DFT results

[r2SCAN] PdCa2 (I4/mmm): ρ = 3.634 g/cc, average nearest-neighbor distance = 3.042 Å, cell parameter a = 3.580 Å, c lattice constant = 13.30 Å, mean distance d_avg of the 8 nearest atoms from the Pd site = 3.042 Å
[r2SCAN+SOC] Heusler BiPd2Y, valence-band holes (remark: The undoped crystal's own electrons and holes change the coefficient by 10 μV/K or more up to 10²¹ per cm³ at 300 K, up to 10²¹ at 600 K and up to 10²¹ at 900 K, and the second set's often at heavier doping and lower temperature too. Those values hang on the overlap, and on giving electrons and holes the same relaxation time. HSE06 gives these bands no gap): Seebeck coefficient at 900 K and a carrier concentration of 1e+18 cm⁻³ = 2 μV K⁻¹, Seebeck coefficient at 900 K and a carrier concentration of 1e+19 cm⁻³ = 2 μV K⁻¹, Seebeck coefficient at 900 K and a carrier concentration of 1e+20 cm⁻³ = 4 μV K⁻¹, Seebeck coefficient at 900 K and a carrier concentration of 1e+21 cm⁻³ = 18 μV K⁻¹
[r2SCAN with HSE06 band edges] calcite-type scandium orthoborate, Ge on the B site (remark: further charges may be stable): zero-phonon line for hole capture in charge state -1 = 4.19 eV, lattice relaxation energy for hole capture by the -1 charge state = 1.43 eV, avg. phonon energy (h⁺ capture at q = -1) = 66 meV, lower bound on the Huang–Rhys factor S for hole capture in charge state -1 = 21.6, classical barrier for nonradiative hole capture in charge state -1 = 1.33 eV, vertical emission energy for radiative hole capture by the -1 state = 2.76 eV
[SG4] BiAuCs2 (Cmcm): hole effective mass mh* harmonically averaged over directions = 1.176 m_e
[r2SCAN with HSE06 band edges] Ga2Ag2Se3S (C2), Ag vacancy, optimal growth conditions for forming the defect: midgap formation energy = 0.06 eV
[HSE06] ZnYAsO (P4/nmm), H interstitial: trap level Et − Ev (+/-) = 0.56 eV, trap depth Ec − Et (+/-) = 1.23 eV
[r2SCAN+rVV10 with HSE06 band edges] BeCd4Se5 (I-4), Li on the Cd site, optimal growth conditions for forming the defect: formation energy in the +1 charge state with the Fermi level at the valence band maximum = 1.14 eV, formation energy in the 0 charge state with the Fermi level at the valence band maximum = 1.10 eV, formation energy in the -1 charge state with the Fermi level at the valence band maximum = 1.19 eV
[r2SCAN] GaCu2Pd6 (Fmmm): unscreened Drude plasma energy = 5.85 eV, lowest principal unscreened plasma frequency = 5.66 eV, −ε′/ε″ (633 nm) = 0.55, solar absorptivity of the opaque material = 34 %, visible light transmittance of a 10 nm film = 29 %, width of the hyperbolic region = 0.00 eV
[r2SCAN] In3AgPd2Mg3 (P-62m): ωp = 5.73 eV, rms band velocity at the Fermi level = 8.89 ×10⁵ m/s, bulk resistivity × electron mean free path = 14.5 ×10⁻¹⁶ Ω m², minimum plasma energy ħω_p = 5.64 eV, largest principal value of ωp = 5.78 eV, product of bulk resistivity and mean free path (ρ0λ) along the optimal axis = 13.7 ×10⁻¹⁶ Ω m²
[PBEsol] CuAu3 (P63/mmc): calculated electronic band gap = 0.00 eV [lab value: CuAu3 (ordered L1_2, Pm-3m): band gap = 0 eV (metallic, no gap)]
[r2SCAN+U] IrNiBaO6 (P312): total magnetic moment per atom = 0.00 Bohr magnetons per atom
[LDA] hexagonal boron nitride, [11-20]–[1-100] shear strain: +1.5%: calculated electronic band gap = 3.96 eV [lab value: unstrained BN (hexagonal (α-BN), P63/mmc): band gap = 6.0 eV (approximate)]